Simulation summary

Task: estimate the r2SCAN, from the Fermi surface result for the V-Ir-Be compound VIrBe₄ (P6₃mc, #186).
Answer: mean plasma energy ħω_p 2.86 eV

Q: What does r2SCAN, from the Fermi surface give for the Pt-Ag compound PtAg₄ (I4/m, #87)?
A: The mean plasma energy ħω_p is 6.60 eV.

Q: What does r2SCAN, from the Fermi surface give for the Ti-Ga compound TiGa₃ (Pm-3m, #221)?
A: The mean plasma energy ħω_p is 6.80 eV.

Q: What does r2SCAN, from the Fermi surface give for Sc3GeAs2 (Immm)?
A: The mean plasma energy ħω_p is 3.78 eV.